Calculated properties

Calculations on SrSe2 (P63/mmc) with optB86b-vdW yield a unit-cell volume of 210.1 Å³ and a number of formula units Z of 2.
Calculations on monoclinic TiPt<sub>2</sub>Zn<sub>2</sub> (No. 12) with DFT (r2SCAN) yield a unit-cell volume (10 atoms) of 146.5 Å³ and a volume per atom of 14.65 Å³.
With HSEsol, we obtain for wurtzite-kesterite Ag<sub>2</sub>ZnSiS<sub>4</sub> a unit-cell volume of 325.3 Å³, a number of formula units Z of 2 and a volume per atom of 20.33 Å³.
With DFT (r2SCAN), we obtain for B6N5As (Cm) a unit-cell volume (Z = 2) of 170.0 Å³ and a volume per atom of 7.084 Å³.
With r²SCAN-L, we obtain for monoclinic lutetium disilicate (No. 12) a unit-cell volume (22 atoms) of 277.6 Å³ and a volume per atom of 12.62 Å³.
With hybrid DFT (HSE06), we obtain for tetragonal SrTi<sub>2</sub>Ir<sub>3</sub> (No. 123) a unit-cell volume (6 atoms) of 103.0 Å³.
Calculations on orthorhombic FePtPd<sub>3</sub>Ni<sub>3</sub> (No. 25) with DFT (PBEsol) yield a unit-cell volume of 102.7 Å³ and a number of atoms in the cell of 8.
Calculations on hexagonal RaBaPt<sub>2</sub> (No. 187) with DFT (PBEsol) yield a unit-cell volume (Z = 1) of 120.4 Å³.
Calculations on tetragonal TiV<sub>2</sub>Pt (No. 131) with DFT (r2SCAN) yield a unit-cell volume (Z = 2) of 115.0 Å³.
With DFT (PBEsol), we obtain for orthorhombic PbSiGe<sub>2</sub> (No. 25) a unit-cell volume of 104.1 Å³ and a number of atoms in the cell of 4.
Calculations on Ag2BC2 (I4/mmm) with DFT (PBE) yield a unit-cell volume of 131.6 Å³ and a number of formula units Z of 2.
Calculations on triclinic BaP<sub>8</sub> (No. 2) with DFT (r2SCAN) yield a unit-cell volume (Z = 2) of 405.5 Å³.
Calculations on La2NAs (P3m1) with PET-OMat-S (machine-learned potential) yield a unit-cell volume (Z = 1) of 117.8 Å³.
Calculations on trigonal Cs<sub>3</sub>TlMn<sub>2</sub>Cl<sub>8</sub> (No. 164) with r²SCAN+U+rVV10 yield a unit-cell volume (Z = 1) of 477.0 Å³.
Calculations on antifluorite dipotassium monoxide with DFT (r2SCAN) yield a unit-cell volume (12 atoms) of 257.2 Å³.
With DFT (PBEsol), we obtain for orthorhombic Pb<sub>2</sub>AsTaO<sub>6</sub> (No. 38) a unit-cell volume (Z = 2) of 291.0 Å³ and a volume per atom of 14.55 Å³.
Calculations on orthorhombic KCu<sub>2</sub>VS<sub>4</sub> (No. 40) with DFT (PBE) yield a unit-cell volume (32 atoms) of 737.3 Å³.
With DFT (PBEsol), we obtain for monoclinic Ce<sub>2</sub>NiGe (No. 11) a unit-cell volume of 167.9 Å³, a number of formula units Z of 2 and a volume per atom of 20.99 Å³.
Calculations on TiPdSi2 (Pmn21) with PET-MAD-S 1.6 (machine-learned potential) yield a unit-cell volume of 114.1 Å³, a number of formula units Z of 2 and a volume per atom of 14.26 Å³.
With PET-OMAD-S (machine-learned potential), we obtain for tetragonal Ag<sub>4</sub>SO<sub>5</sub> (No. 87) a unit-cell volume of 232.7 Å³, a number of atoms in the cell of 20 and a volume per atom of 11.64 Å³.
With r²SCAN+D3(BJ), we obtain for tetragonal ZnSnO<sub>2</sub> (No. 129) a unit-cell volume of 116.2 Å³ and a number of atoms in the cell of 8.
With optB88-vdW, we obtain for rhombohedral Mg<sub>2</sub>SSe (No. 166) a unit-cell volume (hexagonal axes) of 234.9 Å³ and a number of formula units Z of 3.
Calculations on V2MoRh (Fm-3m) with r²SCAN+SOC yield a unit-cell volume (Z = 4) of 221.4 Å³.
With SevenNet-l3i5 (machine-learned potential), we obtain for LaBiAl2O6 (R32) a unit-cell volume (hexagonal axes, 30 atoms) of 332.7 Å³.